DFT results

| Formula | Space group | Case | Functional | Remark | Result |
|---|---|---|---|---|---|
| Ca2ScPd3 | P4/mmm | - | DFT-r2SCAN | - | states at the Fermi level per eV per atom of its element (Ca 3d) 0.37; states at the Fermi level per eV per atom of its element (Sc 3d) 0.86; states at the Fermi level per eV per atom of its element (Pd 4d) 0.14 |
| rhombohedral Sn2UNaS6 | No. 146 | - | r2SCAN+rVV10 | - | mean electron effective mass 2.20 m_e |
| monoclinic ScYO2Se | No. 11 | zirconium substituting for scandium (Zr_Sc), in the growth environment that most promotes this defect | r2SCAN with HSE06 band edges | further charges may be stable | formation energy with Fermi level at valence band top (charge +1) -2.08 eV; formation energy with Fermi level at valence band top (charge 0) 0.76 eV |
| Cd3PbTe4 | P-43m | - | PBEsol+D3(BJ) | - | volume 36.0 Å³/atom |